Simulation summary

When the La-Cu-Zn compound LaCuZn3 (Cmcm, no. 63) is calculated with r2SCAN, the conventional cell volume (Z = 4) is 374.8 Å³. When MgCd2Se3 (Imm2) is calculated with HSE06, the conventional cell volume is 336.7 Å³ and the number of formula units Z is 2. We ran r2SCAN on YAG (Y3Al5O12) (Ia-3d) and found that its volume of the conventional unit cell is 1733 Å³, its number of atoms in the cell is 160 and its volume per atom is 10.83 Å³. We ran PBE+U on pyrochlore Ho2V2O7 and found that its volume of the conventional unit cell (Z = 8) is 1025 Å³ and its volume per atom is 11.65 Å³. We ran r²SCAN+U+rVV10 on TlTi2Cl8 (thallium titanium chloride) (P-1, no. 2) and found that its conventional cell volume is 308.0 Å³ and its number of formula units Z is 1. We ran vdW-DF-cx on CaO2 (calcium oxide) (Pna21, no. 33) and found that its cell volume is 147.4 Å³, its number of formula units Z is 4 and its volume per atom is 12.28 Å³. We ran PBE on RhSi2 (rhodium silicide) (Fm-3m, no. 225) and found that its volume of the unit cell is 184.1 Å³, its number of atoms in the cell is 12 and its volume per atom is 15.34 Å³. We ran r²SCAN+rVV10 on Si2O3Br2 (R3, no. 146) and found that its conventional cell volume (hexagonal axes, 42 atoms) is 861.8 Å³. When the Ta-W-Cu-Rh compound Ta6W4CuRh (I4/mmm, no. 139) is calculated with PBEsol, the volume of the conventional unit cell is 388.1 Å³ and the number of formula units Z is 2. We ran r2SCAN on the Mg-Au-Al compound MgAuAl (Pnma, no. 62) and found that its cell volume V is 215.8 Å³ and its number of atoms in the cell is 12. When Sm2Hf2O7 pyrochlore is calculated with r2SCAN, the volume of the unit cell (88 atoms) is 1185 Å³. We ran PBEsol on Nb2CrSe4 (niobium chromium selenide) (C2/m, no. 12) (remark: doubtful) and found that its volume of the conventional unit cell is 251.0 Å³ and its number of atoms in the cell is 14. We ran r2SCAN on LuCuO2 (lutetium copper oxide) (Pnma, no. 62) and found that its unit cell volume is 209.3 Å³ and its number of formula units Z is 4. We ran r2SCAN on Ga2Al4O8(O2) (Pnnm, no. 58) and found that its unit-cell volume is 384.3 Å³ and its number of formula units Z is 2. When V6O13 (vanadium oxide) (C2/m, no. 12) is calculated with r²SCAN+U, the volume of the unit cell is 434.7 Å³ and the number of formula units Z is 2. When PbSnS2 (lead tin sulfide) (Amm2, no. 38) is calculated with r²SCAN+rVV10, the unit cell volume is 197.9 Å³ and the number of atoms in the cell is 8. When PdUSe3 (Pnma) is calculated with r2SCAN, the cell volume V is 453.4 Å³, the number of atoms in the cell is 20 and the volume per atom is 22.67 Å³. When TiMoSe4 (titanium molybdenum selenide) (P-6m2, no. 187) is calculated with PBE+D3(BJ), the volume of the conventional unit cell (6 atoms) is 121.7 Å³. When InGaTe3 (P21/m) is calculated with LDA, the volume of the conventional unit cell is 313.4 Å³, the number of formula units Z is 2 and the volume per atom is 31.34 Å³. We ran PET-OMat-S (machine-learned potential) on TaTiCo3Cu (R3m) and found that its unit cell volume (hexagonal axes) is 228.8 Å³ and its number of formula units Z is 3. We ran PBEsol on KSbO3 (R-3, no. 148) and found that its cell volume V (hexagonal axes) is 459.8 Å³ and its number of atoms in the cell is 30. We ran r²SCAN+SOC on the Nb-Ti-Mo compound NbTiMo2 (Imm2, no. 44) and found that its unit cell volume is 130.4 Å³, its number of atoms in the cell is 8 and its volume per atom is 16.29 Å³. When GeSe (R-3m, no. 166) is calculated with r²SCAN+rVV10, the conventional cell volume (hexagonal axes, 12 atoms) is 284.8 Å³. We ran r²SCAN+rVV10 on ZrSiO4 (I41/amd, no. 141) and found that its cell volume is 261.1 Å³ and its number of formula units Z is 4. We ran r²SCAN+rVV10 on the Sc-Au-Zn compound Sc2AuZn (P4/mmm, no. 123) and found that its cell volume (4 atoms) is 74.64 Å³. When PbAgO2 (lead silver oxide) (P4/mmm, no. 123) is calculated with MACE-MPA-0 (machine-learned potential), the unit cell volume (Z = 1) is 63.28 Å³. We ran r2SCAN on Ba2BN2H3 (Cm, no. 8) and found that its volume of the unit cell is 252.0 Å³, its number of formula units Z is 2 and its volume per atom is 15.75 Å³. We ran r2SCAN on La2MgPtO6 (lanthanum magnesium platinum oxide) (R-3, no. 148) and found that its unit cell volume (hexagonal axes) is 371.4 Å³ and its number of atoms in the cell is 30. We ran GFN1-xTB (tight binding) on Pb4SSe2Te (P2/m, no. 10) and found that its unit-cell volume is 210.7 Å³ and its number of atoms in the cell is 8. We ran r²SCAN+rVV10 on the Pt-Au-Al compound Pt3AuAl8 (Pm-3m, no. 221) and found that its unit cell volume is 207.5 Å³ and its number of atoms in the cell is 12. When In6S2OSe6 (Imm2, no. 44) is calculated with PBEsol, the volume of the unit cell (Z = 2) is 817.1 Å³. We ran PET-MAD-S 1.6 (machine-learned potential) on Lu6IrTeSe (P-62c, no. 190) and found that its unit-cell volume (Z = 2) is 427.0 Å³.